First-principles data

r2SCAN+U gives triclinic Mo6Fe6LaSr11O36 (P1, no. 1) a volume of the unit cell (Z = 1) of 744.0 Å³.
PBE predicts that hexagonal vanadium niobium nitride VNb2N3 (P-62m, no. 189) has a conventional cell volume of 120.7 Å³ and a number of atoms in the cell of 12.
MACE-MPA-0 (machine-learned potential) gives monoclinic RuCo2 intermetallic (C2/m, no. 12) a cell volume (Z = 4) of 145.1 Å³ and a volume per atom of 12.09 Å³.
r2SCAN gives monoclinic Ge5Te6 (C2, no. 5) a unit cell volume (Z = 2) of 688.8 Å³ and a volume per atom of 31.31 Å³.
OFR2 predicts that rhombohedral ZrHfCN (R3m, no. 160) has a cell volume V (hexagonal axes) of 145.9 Å³, a number of formula units Z of 3 and a volume per atom of 12.16 Å³.
PBEsol gives trigonal yttrium scandium indium oxide YScIn2O6 (P-3m1, no. 164) a cell volume V (10 atoms) of 134.4 Å³ and a volume per atom of 13.44 Å³.
PBEsol gives tetragonal HfAu4Al3 intermetallic (P4/mmm, no. 123) a unit cell volume of 133.5 Å³ and a number of formula units Z of 1.
r2SCAN+D3(BJ) predicts that orthorhombic magnesium copper zinc oxide MgCu2ZnO4 (Pmm2, no. 25) has a unit cell volume of 84.54 Å³ and a number of formula units Z of 1.
r2SCAN+rVV10 gives Ba5Nb4O15 (P-3m1) a unit cell volume (24 atoms) of 341.3 Å³.
vdW-DF3-opt2 gives AlB2P2Sb (P3m1) a cell volume V (6 atoms) of 101.0 Å³.
HSE06 gives rhombohedral La3As5O12 (R3, no. 146) a volume of the conventional unit cell (hexagonal axes) of 2008 Å³ and a number of atoms in the cell of 120.
r2SCAN+rVV10 predicts that 2H-SnS2 (P-3m1) has a cell volume V of 69.24 Å³, a number of formula units Z of 1 and a volume per atom of 23.08 Å³.
r2SCAN+rVV10 gives AlOCl (Pmmn) a cell volume of 88.08 Å³ and a number of atoms in the cell of 6.
GFN1-xTB (tight binding) predicts that Mo4S5Se3 (P3m1) (remark: doubtful: it relaxed to a cell whose proportions differ from the given one's by over 8%) has a cell volume V (12 atoms) of 224.5 Å³.
r2SCAN predicts that orthorhombic rubidium palladium oxide Rb2PdO2 (Cmc21, no. 36) has a cell volume V (20 atoms) of 367.1 Å³.
LDA gives rhombohedral lanthanum gallium selenide LaGaSe2 (R-3m, no. 166) a cell volume (hexagonal axes) of 327.0 Å³ and a number of atoms in the cell of 12.